DFT results

1. molybdenum phosphide (MoP) in P6₃/mmc, #194: PBEsol unit cell volume (Z = 2) 56.55 Å³
2. fcc Ir in Fm-3m: r2SCAN+rVV10 unit cell volume (4 atoms) 56.32 Å³
3. Ta-Ti-W-Al compound TaTi₂W₃Al₂ in C2, #5: PET-OMat-S (machine-learned potential) volume of the conventional unit cell (16 atoms) 259.0 Å³
4. tin silicide (SnSi₃) in Cm, #8: r2SCAN volume of the conventional unit cell (16 atoms) 374.2 Å³, volume per atom 23.39 Å³
5. strontium tungsten oxide (SrWO₄) in Cmc2₁, #36: r2SCAN conventional cell volume (24 atoms) 323.5 Å³, volume per atom 13.48 Å³
6. Nb-Pt-Ag compound NbPt₆Ag in P4/mmm, #123: r2SCAN unit cell volume (8 atoms) 125.0 Å³, volume per atom 15.62 Å³
7. Ni-Cu-In compound Ni₅CuIn₂ in R3̄m, #166: HSE06 unit cell volume (hexagonal axes) 308.6 Å³, number of formula units Z 3
8. Ca-Sn-Bi compound Ca₂Sn₃Bi₃ in P6̄2m, #189: r2SCAN+rVV10 conventional cell volume 239.4 Å³, number of atoms in the cell 8
9. scandium uranium oxide (Sc₆UO₁₂) in R3̄, #148: PBEsol unit-cell volume (hexagonal axes, 57 atoms) 668.0 Å³
10. Al2 B1 In1 N4 in P2/m, #10: MS0 unit-cell volume 73.77 Å³, number of atoms in the cell 8
11. C1 Cl2 Zr2 in P3̄m1, #164: r2SCAN+rVV10 conventional cell volume 91.60 Å³, number of atoms in the cell 5, volume per atom 18.32 Å³
12. Ba-Sr-Co-Pd compound Ba₄Sr₆CoPd in Pmmm, #47: PBEsol conventional cell volume (12 atoms) 558.2 Å³
13. lithium bismuth tungsten oxide (Li₃BiW₄O₁₆) in P2/c, #13: r2SCAN+U unit cell volume 551.0 Å³, number of atoms in the cell 48
14. Gd-Rh-Pd-Bi compound GdRhPd₅Bi in P4/mmm, #123: r2SCAN conventional cell volume 136.8 Å³, number of formula units Z 1
15. Nb-Ir compound NbIr₃ in Pm3̄m, #221: mBEEF conventional cell volume 57.15 Å³, number of atoms in the cell 4
16. tin mercury zinc telluride (SnHg₂ZnTe₄) in P4̄m2, #115: r2SCAN unit cell volume (8 atoms) 287.6 Å³, volume per atom 35.95 Å³